First-principles data

the SrS₂ (112)/RbHoS₂ (10-14) interface was studied in r2SCAN+rVV10, where its work of separation (WoS) equals 0.68 J/m^2, its shortest distance across the interface equals 2.76 Å and its interfacial dipole equals 0.31 eV. Within r2SCAN+rVV10, Ta (110)/AlN (11−20) (wurtzite type) (remark: this method failed its lab check) is found to have an interfacial cleavage energy of 2.72 J/m^2, a work of adhesion W_ad (at most 2γ_metal) of 2.72 J/m^2 and a contact angle θ of 93 degrees. Within r2SCAN+rVV10, the Cu (100)/TbMg (100) interface is found to have a work of separation (WoS) of 2.71 J/m^2, a shortest distance across the interface of 2.59 Å and a contact potential of 1.66 eV. the Ti₃SiC₂ (0001)/V₂AlC (0001) interface was studied in r2SCAN+rVV10, where its work of separation (WoS) equals 4.99 J/m^2, its shortest distance across the interface equals 2.47 Å and its contact potential equals 0.0313 eV. the ScGe (010)/TiSi₂ (001) (Fddd) interface, fit 3 was studied in r2SCAN+rVV10, where its work of separation (WoS) equals 2.42 J/m^2, its shortest distance across the interface equals 2.63 Å and its contact potential equals -0.941 eV. the Ag₃Sn (001)/TiTc (100) interface was studied in r2SCAN+rVV10, where its work of separation (WoS) equals 3.44 J/m^2, its shortest distance across the interface equals 2.77 Å and its contact potential equals 0.13 eV. Within r2SCAN+rVV10, the Sr₂GeSe₄ (100)/MoO₃ (100) interface is found to have a work of separation (WoS) of 0.39 J/m^2, a shortest distance across the interface of 2.58 Å and an interfacial dipole of -1.66 eV. Within r2SCAN+rVV10, TiN(001) on Mo2N(100) (anti-anatase structure) is found to have an interfacial cleavage energy of 3.82 J/m^2, a contact angle θ of 0 degrees and a metal–substrate distance of 2.13 Å. the TiSi (110)/CaHCl (001) interface was studied in r2SCAN+rVV10 (remark: this method failed a lab check: work of separation), where its work of separation (WoS) equals 0.38 J/m^2. Within r2SCAN+rVV10, the cubic SrZrO₃ (110)/B₂O₃ (01-11) interface is found to have a work of separation (WoS) of 1.53 J/m^2, a shortest distance across the interface of 1.42 Å and an interfacial dipole of -1.97 eV. Within r2SCAN+rVV10, the TaB₂ (10-12)/CuRhO₂ (01-12) interface (remark: this method failed a lab check: work of separation) is found to have a work of separation (WoS) of 3.49 J/m^2. Within r2SCAN+rVV10, the Al (100)/InGaAs₂ (112) [zincblende (110)] interface (remark: this method failed a lab check: work of separation) is found to have a work of separation (WoS) of 1.02 J/m^2.